Task: estimate the r2SCAN+rVV10 with HSE06 band edges result for a sulfur antisite on the germanium site in GeSb4S7 in P21/m, no. 11 (in the growth that favours it most) (remark: further charges may be stable).
Answer: defect formation energy ΔHD,q (q = +2, EF = EV) 1.07 eV, defect formation energy ΔHD,q (q = +1, EF = EV) 1.69 eV and defect formation energy ΔHD,q (q = 0, EF = EV) 1.58 eV

Q: What does DFT-HSE06 give for Cu2ZnSiTeSe3 in Cm?
A: The computed energy gap is 1.37 eV.

Task: estimate the DFT-r2SCAN result for La2ZrPt4Ge3 in P-4m2, no. 115.
Answer: La 5d PDOS at EF (states/eV/La atom) 0.72, La 4f PDOS at EF (states/eV/La atom) 0.12, Zr 4d PDOS at EF (states/eV/Zr atom) 1.17, Pt 5d PDOS at EF (states/eV/Pt atom) 0.33, Ge 4s PDOS at EF (states/eV/Ge atom) 0.062 and Ge 4p PDOS at EF (states/eV/Ge atom) 0.40

Task: estimate the DFT-r2SCAN result for Sr3CaSb8 in Cm, no. 8.
Answer: enthalpy of formation -0.78 eV atom⁻¹